First-principles data

## Sr2P2S6 (space group P21/c), calculated at 600 K
r2SCAN meta-GGA results
cubic anharmonic force as a percentage of the harmonic force at classical thermal displacements: 23
4ph percentage of the scattering rate of heat-carrying modes: 12
tunnelling contribution as a percentage of thermal conductivity: 22

## KNaTiO3 (space group C2/c), calculated at 600 K
r2SCAN meta-GGA results
cubic anharmonic force as a percentage of the harmonic force at classical thermal displacements: 24
4ph percentage of the scattering rate of heat-carrying modes: 25
tunnelling contribution as a percentage of thermal conductivity: 25

## Ba3In2(PO4)4 (space group P21/c), calculated at 600 K
r2SCAN meta-GGA results
cubic anharmonic force as a percentage of the harmonic force at classical thermal displacements: 19
4ph percentage of the scattering rate of heat-carrying modes: 24
tunnelling contribution as a percentage of thermal conductivity: 52

## NaBa3TaS6 (space group R-3c), calculated at 600 K
r2SCAN+rVV10 results
cubic anharmonic force as a percentage of the harmonic force at classical thermal displacements: 27
4ph percentage of the scattering rate of heat-carrying modes: 10
tunnelling contribution as a percentage of thermal conductivity: 27

## orthorhombic calcium zirconate (space group Pnma), calculated at 300 K
r2SCAN meta-GGA results
cubic anharmonic force as a percentage of the harmonic force at classical thermal displacements: 15
4ph percentage of the scattering rate of heat-carrying modes: 15
tunnelling contribution as a percentage of thermal conductivity: 16

## CaAg2P4O12 (space group P4/nbm), calculated at 600 K
r2SCAN meta-GGA results
cubic anharmonic force as a percentage of the harmonic force at classical thermal displacements: 19
4ph percentage of the scattering rate of heat-carrying modes: 22
tunnelling contribution as a percentage of thermal conductivity: 45

## MgMnSi2O6 (space group C2/c), calculated at 300 K
r2SCAN+U results
cubic anharmonic force as a percentage of the harmonic force at classical thermal displacements: 13
4ph percentage of the scattering rate of heat-carrying modes: 12
tunnelling contribution as a percentage of thermal conductivity: 14

## Na2TiO3 (space group C2/c), at 300 K
r2SCAN meta-GGA results
cubic anharmonic force as a percentage of the harmonic force at classical thermal displacements: 17
4ph percentage of the scattering rate of heat-carrying modes: 7
tunnelling contribution as a percentage of thermal conductivity: 6